DFT results

[DFT (r2SCAN)] AgPbY in P-62m, hexagonal: unit cell volume = 221.4 Å³, number of formula units Z = 3, volume per atom = 24.60 Å³